Within r²SCAN+rVV10 with HSE06 band edges, a Cr atom occupying an Y lattice site in Ba2YAlSe5 (P-1) (growth conditions giving the lowest defect formation energy) (remark: further charges may be stable) is found to have a charge-state +2 formation energy (E_F at the VB maximum) of 0.83 eV, a charge-state +1 formation energy (E_F at the VB maximum) of 0.47 eV, a charge-state 0 formation energy (E_F at the VB maximum) of 0.66 eV, a charge-state -1 formation energy (E_F at the VB maximum) of 2.41 eV and a charge-state -2 formation energy (E_F at the VB maximum) of 5.06 eV. A neutral Ga monovacancy (site 3 of 8) in ordered GaP0.125As0.75Sb0.125 (Pm) (32-atom cell, chemical potentials of the pure elements) was studied in r²SCAN+SOC (remark: doubtful: it includes the strain energy of another functional's geometry), where its energy of formation equals 3.39 eV. A random alloy of LaV0.25Ti0.75O3 (Pnma) was studied in r²SCAN+U, where its average magnitude of the local Ti spin moment (atomic spheres) equals 0.44 Bohr magnetons and its average magnitude of the local V spin moment (atomic spheres) equals 2.02 Bohr magnetons. Within r²SCAN, LiZnAsS4 (I-4) is found to have an E above hull of 41 meV/atom, a crystal binding energy relative to isolated atoms of 3.18 eV per atom and a volumetric mass density of 2.93 g cm⁻³. Within r²SCAN+U, Cs23Ti12O35 (Cm) is found to have a volumetric mass density of 4.18 g cm⁻³ and an E_hull (compound itself excluded from the hull) of 29 meV/atom. Ca2Pt2Ge (Fdd2) was studied in r²SCAN, where its density of states at the Fermi level with spin-orbit coupling equals 0.35 per eV per atom. Within r²SCAN+rVV10, Bi (elemental bismuth) (Pmmn) is found to have an imaginary dielectric function ε_2 (interband only) at 0.5 eV of 107, an imaginary dielectric function ε_2 (interband only) at 0.75 eV of 73, an imaginary dielectric function ε_2 (interband only) at 1 eV of 64, an imaginary dielectric function ε_2 (interband only) at 1.25 eV of 62, an imaginary dielectric function ε_2 (interband only) at 1.5 eV of 55 and an imaginary dielectric function ε_2 (interband only) at 2 eV of 27. Within r²SCAN, Ca2IrPt3Si4 (P-4m2) is found to have a density of states at the Fermi level with spin-orbit coupling of 0.30 per eV per atom and a SOC-corrected cohesive energy of 5.47 eV per atom. When YAl3 (P63/mmc) is measured, a = 6.276, c = 4.582 Å (Ni3Sn type, single crystal, X-ray diffraction). Within r²SCAN, α-yttrium trialuminide is found to have a unit-cell parameter a of 6.301 Å and a unit-cell edge length c of 4.565 Å. cubic BaZrO3(110) on top of cubic InP(110) was studied in r²SCAN+rVV10, where its ideal work of separation (W_sep) equals 1.24 J/m², its minimum distance across the interface d_min equals 2.19 Å and its interfacial dipole energy equals -1.11 eV. Within r²SCAN+rVV10, wurtzite indium monoantimonide (P63mc) (for T = 600 K) is found to have a frequency below which phonons contribute 50% of κ_L of 32 1/cm and a frequency below which phonons contribute 90% of κ_L of 82 1/cm. Within HISS+SOC, ordered Ta0.75Nb0.25W (Cmmm) is found to have a calculated band gap of 0.00 eV. C11H8AgN3O3S (P-1) was studied in r²SCAN+rVV10, where its conduction-band density-of-states effective mass equals 8.7 mₑ, its conduction band effective density of states N_c at room temperature equals 6.4e+20 cm^-3, its E_CB2 − E_CB1 equals 0.11 eV, its hole DOS effective mass equals 17 mₑ, its effective density of states in the valence band at room temperature equals 1.8e+21 cm^-3 and its energy separation between the two highest valence bands equals 0.20 eV. ordered Cd0.8Zn0.2S (R3m) was studied in r²SCAN + spin-orbit coupling, where its undoped electrical conductivity over relaxation time at 900 K equals 0.00029 ×10¹⁸ per Ω m s. Within HSE06+BSE, Mg6ZnO7 (Immm) is found to have a lowest direct exciton binding energy of 0.801 eV and a n(589 nm) with excitonic effects of 1.786. Mg2Ga2Ti2O9 (P-3c1) (nonmagnetic calculation) was studied in r²SCAN+U+rVV10, where its volumetric mass density equals 4.70 g cm⁻³. Within r²SCAN, Zr5GeSb3 (P63/mcm) is found to have a modulus of elasticity in shear of 70.4 GPa, a tensile modulus of 177 GPa, a Poisson's coefficient ν of 0.26, a volumetric mass density of 7.78 g cm⁻³, a bulk modulus (K) of 121 GPa and an elastic anisotropy index Aᵁ of 0.03. Within r²SCAN+rVV10, C8H10N4OS2 (P21) is found to have a B_0 of 13 GPa. Within r²SCAN, LaNiGa2 (Cmmm) is found to have an average QTAIM atomic volume of La of 22.4 Å³, an average QTAIM atomic volume of Ni of 16.0 Å³ and an average QTAIM atomic volume of Ga of 20.3 Å³. Ti2V2Pd (I4/mmm) was studied in r²SCAN, where its real part ε_1 of the complex permittivity for 633 nm light equals -6.5 and its ε_2 at 633 nm equals 26. Within r²SCAN, Mn3N (P6322) is found to have a modulus of elasticity in shear of 77.2 GPa, a tensile modulus of 181 GPa, a Poisson's coefficient ν of 0.17, a volumetric mass density of 6.29 g cm⁻³, a bulk modulus (K) of 91.7 GPa and an elastic anisotropy index Aᵁ of 0.01. Sr on Ca's site in SrCa3Ge2 (Pmc21) (site 2b at 0.5 0.43 0.04, in the growth that favours it most) was studied in r²SCAN with HSE06 band edges, where its charge-state 0 formation energy (E_F at the VB maximum) equals -0.01 eV. Holes in SrYCuSe3 (Cmcm) was studied in HSE06 + spin-orbit coupling, where its Seebeck coefficient (1e+18 cm⁻³ doping, 900 K) equals 652 μV K⁻¹, its Seebeck coefficient (1e+19 cm⁻³ doping, 900 K) equals 454 μV K⁻¹, its Seebeck coefficient (1e+20 cm⁻³ doping, 900 K) equals 264 μV K⁻¹ and its Seebeck coefficient (1e+21 cm⁻³ doping, 900 K) equals 108 μV K⁻¹. Within PBEsol+D3, the (100) facet of Cd2HgSSe2 (I-4m2) (thickness t = 4.3 Å) is found to have a surface formation energy of 0.45 J/m². cubic ZnS(110)/tetragonal CuGaS2(110) was studied in r²SCAN+rVV10 with dielectric-dependent hybrid r²SCAN band edges (remark: this method missed its lab check), where its electron barrier from CuGaS2 into ZnS equals 0.44 eV. KPH2S2 (C2/c) was studied in r²SCAN, where its vibrational free energy at 50 K equals 108 meV/atom, its vibrational free energy at 100 K equals 103 meV/atom, its vibrational free energy at 200 K equals 86 meV/atom, its vibrational free energy at 298 K equals 62 meV/atom, its vibrational free energy at 600 K equals -43 meV/atom and its vibrational free energy at 1000 K equals -231 meV/atom. LaPt3In2 (Pnma) was studied in r²SCAN, where its plasma frequency ω_p equals 3.28 eV, its root mean square (RMS) electron velocity on the Fermi surface equals 4.85 ×10⁵ m/s, its ρ_0 × λ equals 24.3 ×10⁻¹⁶ Ω m², its ħω_p,min equals 2.23 eV, its largest principal plasma frequency equals 4.42 eV and its product of bulk resistivity and mean free path (ρ_0λ) along the optimal axis equals 14.1 ×10⁻¹⁶ Ω m². Y5Sc4Rh4 (I4/m) was studied in r²SCAN, where its absorption cross section per unit volume of a small sphere in water from 400 to 700 nm equals 15 μm²/μm³ and its absorption cross section per unit volume of a small sphere in water from 700 to 1350 nm equals 5.8 μm²/μm³. When Al2TiO5 (tialite, Cmcm) is measured, the density is 3770 kg/m³. Al2TiO5 (C2/c) was studied in r²SCAN, where its volumetric mass density equals 4.13 g cm⁻³ and its crystal binding energy relative to isolated atoms equals 6.52 eV per atom. As measured, SnWO4 (P213) has a band gap of 2.6 eV (β, cubic). cubic tin(II) tungstate was studied in HSE, where its calculated band gap equals 4.72 eV. Within r²SCAN, Mg4GeSe5 (I4/m) ((001) biaxial strain, ε = +1%) is found to have a strain perpendicular to the (001) plane of -0.480 %. Within r²SCAN, Tl6PuO12 (R-3) is found to have a minimum plutonium–oxygen bond distance d_min of 2.02 Å and a minimum thallium–oxygen bond distance d_min of 2.16 Å.